formula & symmetry & theory & result \\
\hline
Ba2Pt2In & C2/c & r2SCAN & elastic constant C$_{11}$ 77.6 GPa; elastic constant C$_{12}$ 39.3 GPa; elastic constant C$_{13}$ 51.8 GPa; elastic constant C$_{22}$ 84.1 GPa; elastic constant C$_{23}$ 45.2 GPa; elastic constant C$_{33}$ 92.3 GPa \\
ScHfCu$_{6}$ & Pmm2 & r2SCAN & elastic constant C$_{44}$ 48.2 GPa; elastic constant C$_{55}$ 25.5 GPa; elastic constant C$_{66}$ 39.6 GPa \\
Mg$_{3}$In$_{2}$Sn$_{3}$ & Immm & r2SCAN & elastic constant C$_{44}$ 6.0 GPa; elastic constant C$_{55}$ 7.3 GPa; elastic constant C$_{66}$ 20.7 GPa \\
Ho2FeC4 & Ibam & r2SCAN & elastic constant C$_{44}$ 56.6 GPa; elastic constant C$_{55}$ 76.5 GPa; elastic constant C$_{66}$ 45.8 GPa \\
Y$_{5}$SbTe$_{5}$ & C2/m & r²SCAN+rVV10 & elastic constant C$_{46}$ -0.2 GPa \\
SrZnGaGe$_{2}$ & I$\bar{4}$m2 & r2SCAN & elastic constant C$_{11}$ 83.0 GPa; elastic constant C$_{12}$ 50.7 GPa; elastic constant C$_{13}$ 43.2 GPa; elastic constant C$_{33}$ 85.3 GPa; elastic constant C$_{44}$ 36.8 GPa; elastic constant C$_{66}$ 22.3 GPa \\
Mg6PtAg5 & Cmmm & r2SCAN & elastic constant C$_{11}$ 141 GPa; elastic constant C$_{12}$ 27.6 GPa; elastic constant C$_{13}$ 67.6 GPa; elastic constant C$_{22}$ 134 GPa; elastic constant C$_{23}$ 67.3 GPa; elastic constant C$_{33}$ 96.8 GPa \\
K$_{2}$TiSi$_{3}$O$_{9}$ & R3 & r2SCAN & elastic constant C$_{11}$ 115 GPa; elastic constant C$_{12}$ 30.4 GPa; elastic constant C$_{13}$ 17.6 GPa; elastic constant C$_{33}$ 90.4 GPa; elastic constant C$_{44}$ 46.3 GPa; elastic constant C$_{14}$ -6.3 GPa \\
SrCaGe & Pnma & r2SCAN & elastic constant C$_{44}$ 27.5 GPa; elastic constant C$_{55}$ 22.5 GPa; elastic constant C$_{66}$ 31.0 GPa \\
Rb2CaCeO4 & P2/m & r2SCAN & elastic constant C$_{46}$ 1.4 GPa \\
Bi$_{3}$MnO$_{7}$ & Pm & r²SCAN+U & elastic constant C$_{46}$ -17.4 GPa \\
La3Pt2Ge3 & Cmcm & r2SCAN & elastic constant C$_{44}$ 44.9 GPa; elastic constant C$_{55}$ 46.2 GPa; elastic constant C$_{66}$ 36.1 GPa \\
Sr$_{2}$La$_{2}$CuMnO$_{8}$ & C2/m & r²SCAN+U & elastic constant C$_{46}$ 0.2 GPa \\
I$_{3}$OsPr$_{3}$ & P2$_{1}$/m & r²SCAN+rVV10 & elastic constant C$_{44}$ 13.3 GPa; elastic constant C$_{55}$ 11.8 GPa; elastic constant C$_{66}$ 19.4 GPa; elastic constant C$_{15}$ -2.5 GPa; elastic constant C$_{25}$ 0.1 GPa; elastic constant C$_{35}$ -2.3 GPa \\
Cu(O$_{2}$)F$_{2}$ & C2/m & r²SCAN+rVV10 & elastic constant C$_{11}$ 38.2 GPa; elastic constant C$_{12}$ 19.0 GPa; elastic constant C$_{13}$ 17.0 GPa; elastic constant C$_{22}$ 126 GPa; elastic constant C$_{23}$ 8.9 GPa; elastic constant C$_{33}$ 17.7 GPa \\
NbGa2Al & I-4m2 & r2SCAN & elastic constant C$_{11}$ 269 GPa; elastic constant C$_{12}$ 109 GPa; elastic constant C$_{13}$ 51.2 GPa; elastic constant C$_{33}$ 288 GPa; elastic constant C$_{44}$ 99.0 GPa; elastic constant C$_{66}$ 140 GPa \\
C$_{4}$H$_{2}$N$_{5}$NaO & P2$_{1}$/c & r²SCAN+rVV10 & elastic constant C$_{46}$ 1.5 GPa \\
Y$_{7}$In$_{3}$N$_{2}$ & Cmmm & r2SCAN & elastic constant C$_{11}$ 159 GPa; elastic constant C$_{12}$ 39.1 GPa; elastic constant C$_{13}$ 42.3 GPa; elastic constant C$_{22}$ 123 GPa; elastic constant C$_{23}$ 41.9 GPa; elastic constant C$_{33}$ 175 GPa \\
Sc$_{5}$Sb$_{4}$Se & Immm & r2SCAN & elastic constant C$_{44}$ 32.4 GPa; elastic constant C$_{55}$ 68.6 GPa; elastic constant C$_{66}$ 33.4 GPa \\
MnO2 & P42/m & r²SCAN+U & elastic constant C$_{11}$ 142 GPa; elastic constant C$_{12}$ 61.4 GPa; elastic constant C$_{13}$ 46.4 GPa; elastic constant C$_{33}$ 301 GPa; elastic constant C$_{44}$ 71.1 GPa; elastic constant C$_{66}$ 4.1 GPa \\
CaY$_{4}$Bi$_{5}$ & Immm & r²SCAN+rVV10 & elastic constant C$_{11}$ 89.1 GPa; elastic constant C$_{12}$ 17.3 GPa; elastic constant C$_{13}$ 55.6 GPa; elastic constant C$_{22}$ 133 GPa; elastic constant C$_{23}$ 17.0 GPa; elastic constant C$_{33}$ 88.6 GPa \\
Hf$_{3}$MnAl$_{3}$Ge$_{2}$ & P$\bar{6}$2m & r2SCAN & elastic constant C$_{11}$ 215 GPa; elastic constant C$_{12}$ 76.8 GPa; elastic constant C$_{13}$ 87.4 GPa; elastic constant C$_{33}$ 248 GPa; elastic constant C$_{44}$ 117 GPa \\
ScPd6Te & P4/mmm & r2SCAN & elastic constant C$_{11}$ 209 GPa; elastic constant C$_{12}$ 126 GPa; elastic constant C$_{13}$ 121 GPa; elastic constant C$_{33}$ 195 GPa; elastic constant C$_{44}$ 52.4 GPa; elastic constant C$_{66}$ 68.2 GPa \\
Ca$_{2}$Pt & P$\bar{6}$2m & r2SCAN & elastic constant C$_{11}$ 76.2 GPa; elastic constant C$_{12}$ 43.6 GPa; elastic constant C$_{13}$ 38.6 GPa; elastic constant C$_{33}$ 68.6 GPa; elastic constant C$_{44}$ 29.6 GPa \\
Sr$_{3}$In$_{2}$P$_{4}$ & Pnnm & r²SCAN+rVV10 & elastic constant C$_{11}$ 53.3 GPa; elastic constant C$_{12}$ 32.0 GPa; elastic constant C$_{13}$ 32.2 GPa; elastic constant C$_{22}$ 104 GPa; elastic constant C$_{23}$ 37.4 GPa; elastic constant C$_{33}$ 113 GPa \\
Ba$_{4}$AgAuO$_{6}$ & Cmcm & r2SCAN & elastic constant C$_{11}$ 190 GPa; elastic constant C$_{12}$ 62.7 GPa; elastic constant C$_{13}$ 56.7 GPa; elastic constant C$_{22}$ 107 GPa; elastic constant C$_{23}$ 50.6 GPa; elastic constant C$_{33}$ 102 GPa \\
Y$_{2}$Ir$_{2}$Al & C2/c & r2SCAN & elastic constant C$_{11}$ 195 GPa; elastic constant C$_{12}$ 93.7 GPa; elastic constant C$_{13}$ 98.7 GPa; elastic constant C$_{22}$ 174 GPa; elastic constant C$_{23}$ 91.8 GPa; elastic constant C$_{33}$ 175 GPa \\
AgInSbS$_{4}$ & Imma & r2SCAN & elastic constant C$_{11}$ 94.8 GPa; elastic constant C$_{12}$ 41.8 GPa; elastic constant C$_{13}$ 59.8 GPa; elastic constant C$_{22}$ 98.4 GPa; elastic constant C$_{23}$ 60.7 GPa; elastic constant C$_{33}$ 86.6 GPa \\
GdCoGe & Pnma & r2SCAN & elastic constant C$_{11}$ 168 GPa; elastic constant C$_{12}$ 38.8 GPa; elastic constant C$_{13}$ 51.8 GPa; elastic constant C$_{22}$ 185 GPa; elastic constant C$_{23}$ 55.5 GPa; elastic constant C$_{33}$ 96.4 GPa \\
Li$_{3}$Ni$_{2}$OsO$_{6}$ & C2/m & r²SCAN+U & elastic constant C$_{11}$ 264 GPa; elastic constant C$_{12}$ 96.4 GPa; elastic constant C$_{13}$ 57.1 GPa; elastic constant C$_{22}$ 267 GPa; elastic constant C$_{23}$ 56.2 GPa; elastic constant C$_{33}$ 192 GPa \\
Sc$_{3}$Ni$_{7}$P$_{4}$ & C2/m & r2SCAN & elastic constant C$_{46}$ -6.6 GPa \\
Cu$_{2}$CdSiTe$_{2}$S$_{2}$ & C2 & r2SCAN & elastic constant C$_{44}$ 36.5 GPa; elastic constant C$_{55}$ 24.6 GPa; elastic constant C$_{66}$ 37.8 GPa; elastic constant C$_{15}$ -12.3 GPa; elastic constant C$_{25}$ 1.8 GPa; elastic constant C$_{35}$ 7.9 GPa \\